Task: estimate the HSE06 with spin–orbit coupling result for hole-type charge carriers in double perovskite Ba₂ScTaO₆ in Fm3̄m.
Answer: maximum PF/τ at room temperature 36 ×10¹⁰ W/(m K² s), maximum PF/τ at 600 K 66 ×10¹⁰ W/(m K² s) and maximum PF/τ at 900 K 82 ×10¹⁰ W/(m K² s)

Task: estimate the HSE06 with spin–orbit coupling result for holes in AgAuP3 in C2/m.
Answer: maximum PF/τ at room temperature with a Seebeck coefficient of at least 100 μV/K in magnitude 3.1 ×10¹⁰ W/(m K² s), maximum PF/τ at 600 K with a Seebeck coefficient of at least 100 μV/K in magnitude 13 ×10¹⁰ W/(m K² s) and maximum PF/τ at 900 K with a Seebeck coefficient of at least 100 μV/K in magnitude 27 ×10¹⁰ W/(m K² s)

Task: estimate the r2SCAN with spin–orbit coupling result for hole-type charge carriers in Rb₂SiF₆ in Fm3̄m (remark: The holes are so heavy that they may hop rather than move in bands, which the calculation assumes).
Answer: maximum PF/τ at room temperature 8.5 ×10¹⁰ W/(m K² s), maximum PF/τ at 600 K 5.6 ×10¹⁰ W/(m K² s) and maximum PF/τ at 900 K 4.0 ×10¹⁰ W/(m K² s)

Task: estimate the r2SCAN with spin–orbit coupling result for electrons in Ag2In2GeSe6 in Cc (remark: The undoped crystal's own electrons and holes change the coefficient by 10 μV/K or more up to 10¹⁸ per cm³ at 900 K, and the second set's often at heavier doping and lower temperature too. Those values hang on the gap, and on giving electrons and holes the same relaxation time. r2SCAN usually makes a gap too narrow. HSE06 gives these bands a gap of 1.34 eV).
Answer: maximum PF/τ at room temperature 1.6 ×10¹⁰ W/(m K² s), maximum PF/τ at 600 K 4.5 ×10¹⁰ W/(m K² s) and maximum PF/τ at 900 K 8.8 ×10¹⁰ W/(m K² s)

Task: estimate the r2SCAN with spin–orbit coupling result for hole-type charge carriers in RuSi₂ in Cmce (remark: The undoped crystal's own electrons and holes change the coefficient by 10 μV/K or more up to 10¹⁸ per cm³ at 900 K, and the second set's often at heavier doping and lower temperature too. Those values hang on the gap, and on giving electrons and holes the same relaxation time. HSE06 gives these bands a gap of 1.13 eV).
Answer: maximum PF/τ at room temperature with a Seebeck coefficient of at least 100 μV/K in magnitude 1.7 ×10¹⁰ W/(m K² s) and maximum PF/τ at 600 K with a Seebeck coefficient of at least 100 μV/K in magnitude 26 ×10¹⁰ W/(m K² s)

Q: What does HSE06 with spin–orbit coupling give for hole-type charge carriers in Y₆MoO₁₂ in R3̄?
A: The maximum PF/τ at room temperature is 19 ×10¹⁰ W/(m K² s), the maximum PF/τ at 600 K is 22 ×10¹⁰ W/(m K² s) and the maximum PF/τ at 900 K is 21 ×10¹⁰ W/(m K² s).

Q: What does r2SCAN with spin–orbit coupling give for n-type carriers in ZrS₂ in P6₃mc (remark: The undoped crystal's own electrons and holes change the coefficient by 10 μV/K or more up to 10¹⁸ per cm³ at 900 K, and the second set's often at heavier doping and lower temperature too. Those values hang on the gap, and on giving electrons and holes the same relaxation time. r2SCAN usually makes a gap too narrow. HSE06 gives these bands a gap of 1.77 eV)?
A: The maximum PF/τ at room temperature is 41 ×10¹⁰ W/(m K² s), the maximum PF/τ at 600 K is 82 ×10¹⁰ W/(m K² s) and the maximum PF/τ at 900 K is 120 ×10¹⁰ W/(m K² s).

Task: estimate the HSE06 with spin–orbit coupling result for n-type carriers in Al₅P₃S₃ in Pmm2.
Answer: maximum PF/τ at room temperature 7.2 ×10¹⁰ W/(m K² s), maximum PF/τ at 600 K 22 ×10¹⁰ W/(m K² s) and maximum PF/τ at 900 K 38 ×10¹⁰ W/(m K² s)